DFT results

Q: What does HSE06 give for wülfingite (Zn(OH)$_{2}$)?
A: The clamped-ion dielectric permittivity ε(∞) is 2.44, the refr. index is 1.56, the birefringence Δn is 0.003, the optical reflectivity at photon energies below E$_{g}$ is 0.048 and the electronic polarizability is 4.04 Å³ per formula unit.
In experiments on Zn(OH)2 (P212121), the refractive index is 1.572 (wülfingite, at 589 nm, least principal value).